Computed values

Hg4Se3Te (space group R3m), keeping the Cd4Se3Te lattice
functional: PET-OMat-S (machine-learned potential)
min. optical phonon freq. at Γ (imag. as negative): 18.34 1/cm

(210)-oriented LiNdSn2O6 surface (space group Pmc21)
functional: r2SCAN
remark: perhaps lowered by a distortion
surface energy σ: 1.51 J/m²